Simulation summary

compound, symmetry, method, mean electron mass [electron masses], experimental value
RbCl, Pm-3m, r2SCAN+rVV10, 0.38, "RbCl (Fm-3m): electron mass = 1.03 m_e (polaron mass, cyclotron resonance)"
Mg3AsP, P2_1/m, r2SCAN+rVV10, 0.42, -